First-principles data

diamond(001) covered by Ti2AlC
functional: r2SCAN meta-GGA
interface energy: 1.33 J/m²